{"compound": "KSb(PO4)2", "space_group": "R-3", "method": "DFT (r2SCAN)", "B/G ratio": 0.98, "speed of sound (longitudinal) [km/s]": 4.43, "transverse speed of sound [km/s]": 2.91, "average sound velocity [km/s]": 3.19, "T_Debye [K]": 394, "κ_min [W/mK]": 0.98}
{"compound": "BaYCuS3", "space_group": "Cmcm", "method": "DFT (r2SCAN)", "rms atomic displacement of barium per Cartesian direction at 298 K [Å]": 0.109, "rms atomic displacement of yttrium per Cartesian direction at 298 K [Å]": 0.085, "rms atomic displacement of copper per Cartesian direction at 298 K [Å]": 0.115, "rms atomic displacement of sulfur per Cartesian direction at 298 K [Å]": 0.091}
{"compound": "Ni8Rh6Zn", "space_group": "P-1", "method": "DFT (r2SCAN)", "formation energy from the elements [eV per atom]": 0.0}
{"compound": "Mg4CdS5", "space_group": "I-4m2", "system": "In on Cd's site, in the growth that favours it most", "method": "r²SCAN with HSE06 band edges", "remark": "further charges may be stable", "formation energy with the Fermi level at midgap [eV]": -0.26}
{"compound": "monoclinic Ga2La8Ge", "space_group": "C2/m", "method": "DFT (r2SCAN)", "per-atom electron population of the occupied Ga(4p) states": 2.1, "occupied Ga 4p band center relative to the Fermi level [eV]": -1.34, "per-atom electron population of the occupied Ge(4s) states": 1.3, "occupied Ge 4s band center relative to the Fermi level [eV]": -8.14, "per-atom electron population of the occupied Ge(4p) states": 2.8, "occupied Ge 4p band center relative to the Fermi level [eV]": -2.09}
{"compound": "monoclinic Mg4Ca5", "space_group": "C2/m", "method": "DFT (r2SCAN)", "G-modulus [GPa]": 10.6, "elastic modulus [GPa]": 27.7, "Poisson's ratio ν": 0.31, "ρ [g/cm^3]": 1.67, "hydrostatic bulk modulus [GPa]": 24.5, "universal elastic anisotropy (AU)": 6.1}
{"compound": "monoclinic TiCu2Se3", "space_group": "C2/m", "method": "DFT (r2SCAN)", "frequency of the highest polar LO mode [cm-1]": 328}
{"compound": "orthorhombic WTi", "space_group": "Amm2", "system": "neutral Ti-site vacancy (V(Ti)), 4d site (0, 0.23, 0.74), under Ti-rich conditions", "method": "DFT (r2SCAN)", "E_f [eV]": 3.0}